Compound	Space group	Method	Calculated band gap [eV]
Cr1 Cu1 Se3 Sr1	P21/m	r²SCAN	0.43